First-principles data

Task: estimate the r²SCAN+SOC result for GeSn<sub>2</sub>Ti<sub>3</sub>Zr<sub>3</sub> (P-62m, #189).
Answer: density of states within about 0.2 eV of the Fermi level 0.516 states/eV per atom

Task: estimate the r²SCAN+rVV10 result for Bi<sub>2</sub>O<sub>3</sub> (bismuth trioxide) (Pbcn, #60).
Answer: electron mass (along c) 0.59 m_e, electron mass (along b) 0.91 m_e and electron mass (along a) 1.9 m_e

Task: estimate the r²SCAN result for FeSbSc (P6<sub>3</sub>mc, #186) (alternating spin-up and spin-down (11-20) planes).
Answer: density of states within about 0.4 eV of the Fermi level 0.556 states/eV per atom and largest spin moment on one atom 2.262 μB

Task: estimate the r²SCAN with HSE06 band edges result for a hydrogen interstitial in perovskite lanthanum rhodium oxide (in the growth limit that most favours this defect).
Answer: formation energy with Fermi level at valence band top (charge +1) 0.20 eV, formation energy with Fermi level at valence band top (charge 0) 1.96 eV and formation energy with Fermi level at valence band top (charge -1) 3.99 eV

Q: What does r²SCAN+U give for Cu8Fe2O5(PO4)4 (C2)?
A: The distance to the next valence band of its spin is 0.00 eV.

Task: estimate the r²SCAN+rVV10 result for BiInSi2Te6 (R3).
Answer: net moment 0.00 μB/atom

Q: What does r²SCAN+rVV10 give for ammonium fluoride-III?
A: The mean Bader charge (N) is -1.21 e, the mean Bader charge (H) is 0.51 e and the mean Bader charge (F) is -0.82 e.

Q: What does r²SCAN+rVV10 give for I4/mcm Mo<sub>5</sub>Si<sub>3</sub>(110) deposited on F-43m BeTe(110) (remark: this method failed a lab check: work of separation)?
A: The work of separation is 1.66 J/m².

Task: estimate the r²SCAN+rVV10 result for As<sub>2</sub>Cs<sub>2</sub>Zr (Ibam, #72) (remark: elastically unstable).
Answer: elastic constant (C44) -0.6 GPa, elastic constant (C55) 8.6 GPa and elastic constant (C66) 3.0 GPa

Q: What does HSE06 give for Zn3Ir3Co2 (Pmmn) (2 + 2 superlattice) (remark: doubtful: the cell isn't fully relaxed)?
A: The density of states within about 0.4 eV of the Fermi level is 0.400 states/eV per atom, the spin polarisation near the Fermi level is -2.99 % and the largest spin moment on one atom is 2.198 μB.

Q: What does r²SCAN+rVV10 shifted to the HSE06 gap give for AgKS<sub>3</sub>U (Cmcm, #63)?
A: The calculated onset above band gap is 0.23 eV, the onset of direct absorption at 10 per μm is 2.60 eV, the direct absorption at 589 nm is 0.00 per μm and the efficiency of an ideal solar cell 0.5 μm thick by direct absorption is 12.3 %.

Q: What does vdW-DF-C09 give for Ti2Rh (I4/mmm) (remark: doubtful: it includes the strain energy of another functional's geometry)?
A: The energy of formation is -0.65 eV/atom.